{"compound": "SrAgBi", "space_group": "P6̄m2", "method": "MS-PBEl", "cell volume (3 atoms) [Å³]": 94.62}
{"compound": "ScInN2", "space_group": "Amm2", "method": "r2SCAN meta-GGA", "unit cell volume [Å³]": 288.7, "number of formula units Z": 6}
{"compound": "CoPd₅Bi₄Se₄", "space_group": "C2", "method": "r2SCAN meta-GGA", "cell volume V [Å³]": 614.6, "number of atoms in the cell": 28}
{"compound": "Pd₂ZrPb₃", "space_group": "Fmm2", "method": "HSEsol", "volume of the unit cell [Å³]": 514.4, "number of formula units Z": 4}
{"compound": "CSe2", "space_group": "Pa-3", "method": "rev-vdW-DF2", "unit cell volume [Å³]": 359.4, "number of atoms in the cell": 12}
{"compound": "RbYS₂", "space_group": "P6₃/mmc", "method": "HSE06 hybrid DFT", "cell volume V (8 atoms) [Å³]": 218.6, "volume per atom [Å³]": 27.32}
{"compound": "Cd₅Li₄", "space_group": "I4/mmm", "method": "PET-OMat-S (machine-learned potential)", "unit cell volume (18 atoms) [Å³]": 358.3}
{"compound": "Sr2In7", "space_group": "P-3m1", "method": "r2SCAN meta-GGA", "cell volume [Å³]": 255.2, "number of formula units Z": 1, "volume per atom [Å³]": 28.36}
{"compound": "CdZn6Se3Te4", "space_group": "R3m", "method": "PET-OMat-S (machine-learned potential)", "unit cell volume (hexagonal axes) [Å³]": 1170, "number of formula units Z": 3}
{"compound": "AgInSnTe₄", "space_group": "I4̄", "method": "SCAN+rVV10", "unit cell volume (14 atoms) [Å³]": 474.2}
{"compound": "MgZn₃Ge₄Te₁₂", "space_group": "Pm", "method": "DFT (PBEsol)", "volume of the conventional unit cell (20 atoms) [Å³]": 560.9, "volume per atom [Å³]": 28.04}
{"compound": "MnCo₇", "space_group": "Fm3̄m", "method": "DFT-LDA", "remark": "doubtful", "volume of the unit cell [Å³]": 312.1, "number of formula units Z": 4}
{"compound": "ordered HfS₀.₅Se₁.₅", "space_group": "C2", "method": "DFT (PBE)", "unit-cell volume (24 atoms) [Å³]": 803.5}
{"compound": "RbTlS", "space_group": "P3m1", "method": "BEEF-vdW", "unit cell volume (3 atoms) [Å³]": 112.5}
{"compound": "Rh₂PtIn", "space_group": "P4/mmm", "method": "r2SCAN meta-GGA", "unit cell volume (Z = 1) [Å³]": 61.80}
{"compound": "Sr₂NCl", "space_group": "R3̄m", "method": "PBE+D3(BJ)", "unit cell volume (hexagonal axes, Z = 3) [Å³]": 273.9, "volume per atom [Å³]": 22.82}
{"compound": "orthorhombic LaTaO₄", "method": "HSE06 hybrid DFT", "unit cell volume (24 atoms) [Å³]": 328.5}
{"compound": "beta-CuCNS", "space_group": "R3m", "method": "r2SCAN meta-GGA", "unit cell volume (hexagonal axes, 12 atoms) [Å³]": 203.5}
{"compound": "Cr₇C₃", "space_group": "Pnma", "method": "r2SCAN0", "cell volume [Å³]": 456.4, "number of formula units Z": 4, "volume per atom [Å³]": 11.41}
{"compound": "HfZr3Pt2N2", "space_group": "P3m1", "method": "mBEEF", "unit cell volume [Å³]": 123.3, "number of atoms in the cell": 8, "volume per atom [Å³]": 15.41}
{"compound": "Ta₂AlC MAX phase", "space_group": "P6₃/mmc", "method": "AM05", "cell volume V [Å³]": 112.5, "number of atoms in the cell": 8}
{"compound": "NaNb(BO₃)₂", "space_group": "R3̄", "method": "r2SCAN meta-GGA", "volume of the unit cell (hexagonal axes, Z = 3) [Å³]": 328.2}
{"compound": "Pb₂(BO₃)(IO₃)", "space_group": "P3", "method": "r2SCAN+rVV10", "volume of the unit cell [Å³]": 178.1, "number of atoms in the cell": 10}
{"compound": "CaFe2O4-type SrIn₂O₄", "method": "rev-vdW-DF2", "unit cell volume [Å³]": 376.6, "number of formula units Z": 4}